{"formula": "Ti4SnP2S", "sg": "P-6m2, no. 187", "xc": "DFT (r2SCAN)", "mean net atomic charge of Ti from Bader analysis [e]": 1.43, "mean net atomic charge of Sn from Bader analysis [e]": -0.89, "mean net atomic charge of P from Bader analysis [e]": -1.74, "mean net atomic charge of S from Bader analysis [e]": -1.34}
{"formula": "Na5VO4F2", "sg": "Amm2, no. 38", "xc": "DFT (r2SCAN)", "mean net atomic charge of Na from Bader analysis [e]": 0.88, "mean net atomic charge of V from Bader analysis [e]": 2.23, "mean net atomic charge of O from Bader analysis [e]": -1.22, "mean net atomic charge of F from Bader analysis [e]": -0.89}